DFT results

DFT-r2SCAN gives Sc5Ir4Al (P4/mmm, tetragonal) an interband ε2 (3 eV) of 9.5 and an interband ε2 (5 eV) of 18. DFT-r2SCAN predicts that Hf6TiSb2 (P-62m, hexagonal) has an interband ε2 (3 eV) of 14 and an interband ε2 (5 eV) of 10. DFT-r2SCAN gives ZrTi4Ni (P4/mmm, tetragonal) an interband ε2 (3 eV) of 16 and an interband ε2 (5 eV) of 7.6. DFT-r2SCAN predicts that ErCo2Ge2 (I4/mmm) has an interband ε2 (0.5 eV) of 58, an interband ε2 (0.75 eV) of 30, an interband ε2 (1 eV) of 23, an interband ε2 (1.25 eV) of 18, an interband ε2 (1.5 eV) of 14 and an interband ε2 (2 eV) of 13. DFT-r2SCAN predicts that TiCu2Zn (F-43m, cubic) has an interband ε2 (3 eV) of 12 and an interband ε2 (5 eV) of 8.7. DFT-r2SCAN predicts that Sr2CuZn3Sn4 (P-4m2, tetragonal) has an interband ε2 (3 eV) of 18 and an interband ε2 (5 eV) of 5.7. DFT-r2SCAN predicts that Hf4Co3Al16 (P4/mmm) has an interband ε2 (3 eV) of 17 and an interband ε2 (5 eV) of 12. r²SCAN+rVV10 gives Ca2N (R-3m) an interband ε2 (3 eV) of 6.1 and an interband ε2 (5 eV) of 2.8. DFT-r2SCAN gives Y5Ru4Zn (P4/mmm, tetragonal) an interband ε2 (0.5 eV) of 40, an interband ε2 (0.75 eV) of 14, an interband ε2 (1 eV) of 13, an interband ε2 (1.25 eV) of 15, an interband ε2 (1.5 eV) of 14 and an interband ε2 (2 eV) of 13. r²SCAN+rVV10 gives Ba2CaAg3Bi4 (P-4m2, tetragonal) an interband ε2 (3 eV) of 13 and an interband ε2 (5 eV) of 5.8. DFT-r2SCAN gives HfPd6Au (P4/mmm, tetragonal) an interband ε2 (0.5 eV) of 56, an interband ε2 (0.75 eV) of 45, an interband ε2 (1 eV) of 44, an interband ε2 (1.25 eV) of 22, an interband ε2 (1.5 eV) of 17 and an interband ε2 (2 eV) of 22. DFT-r2SCAN gives BaIn2GaGe (Imm2, orthorhombic) an interband ε2 (3 eV) of 15 and an interband ε2 (5 eV) of 5.0. DFT-r2SCAN gives Mg3Hf2Ni2 (Cmmm) an interband ε2 (0.5 eV) of 66, an interband ε2 (0.75 eV) of 39, an interband ε2 (1 eV) of 48, an interband ε2 (1.25 eV) of 45, an interband ε2 (1.5 eV) of 26 and an interband ε2 (2 eV) of 20. DFT-r2SCAN gives Ca2Pd3Ga4 (Cmce, orthorhombic) an interband ε2 (3 eV) of 7.5 and an interband ε2 (5 eV) of 5.5. DFT-r2SCAN gives Hf2BiP (P6_3/mmc, hexagonal) an interband ε2 (0.5 eV) of 53, an interband ε2 (0.75 eV) of 43, an interband ε2 (1 eV) of 34, an interband ε2 (1.25 eV) of 27, an interband ε2 (1.5 eV) of 23 and an interband ε2 (2 eV) of 16. DFT-r2SCAN predicts that ordered AgGa0.5Al1.5 (P6_3/mmc, hexagonal) has an interband ε2 (3 eV) of 13 and an interband ε2 (5 eV) of 2.5.